When S on F's site in Ba2Y(CO3)2F3 in Pbcn (site 8d at 0.09 0.15 0.58) is calculated with HSE06 hybrid DFT (remark: further charges may be stable), the trap level Et − Ev (3+/+) is 1.01 eV, the trap depth Ec − Et (3+/+) is 6.35 eV, the trap level Et − Ev (+/0) is 2.59 eV, the trap depth Ec − Et (+/0) is 4.77 eV, the trap level Et − Ev (0/−) is 2.67 eV and the trap depth Ec − Et (0/−) is 4.69 eV.
When La_Hf in a-Hf33.33O66.67 (site-averaged) is calculated with HSE06 hybrid DFT (remark: this method failed its lab check; a learned potential made the glass; the carrier often lies away from the defect), the trap level Et − Ev (0/−) is 1.10 eV and the trap depth Ec − Et (0/−) is 4.52 eV.
When V_Y in NaYRuH6 in F-43m, #216 is calculated with r2SCAN with HSE06 band edges (remark: further charges may be stable), the trap level Et − Ev (3+/2+) is 0.37 eV, the trap depth Ec − Et (3+/2+) is 3.58 eV, the trap level Et − Ev (2+/+) is 1.02 eV, the trap depth Ec − Et (2+/+) is 2.93 eV, the trap level Et − Ev (+/0) is 1.43 eV and the trap depth Ec − Et (+/0) is 2.51 eV.
When Si_i in silicon diselenide in P21/c, #14 is calculated with HSE06 hybrid DFT, the trap level Et − Ev (2+/0) is 1.14 eV, the trap depth Ec − Et (2+/0) is 2.10 eV, the trap level Et − Ev (0/−) is 2.63 eV, the trap depth Ec − Et (0/−) is 0.62 eV, the trap level Et − Ev (−/2−) is 2.80 eV and the trap depth Ec − Et (−/2−) is 0.44 eV.